DFT results

[HSE06+SOC] Sr2CaV2O8 in R-3m, electrons: Seebeck coefficient at 900 K and a carrier concentration of 1e+18 cm⁻³ = -794 μV/K, Seebeck coefficient at 900 K and a carrier concentration of 1e+19 cm⁻³ = -596 μV/K, Seebeck coefficient at 900 K and a carrier concentration of 1e+20 cm⁻³ = -397 μV/K, Seebeck coefficient at 900 K and a carrier concentration of 1e+21 cm⁻³ = -201 μV/K
[r2SCAN+rVV10 with HSE06 band edges] Ag (110) [Fm-3m] deposited on Lu2O3 (110) [Ia-3] (remark: this method failed a lab check: a barrier's change between two metals on one substrate): n-type barrier height = 2.53 eV, p-type barrier height = 3.19 eV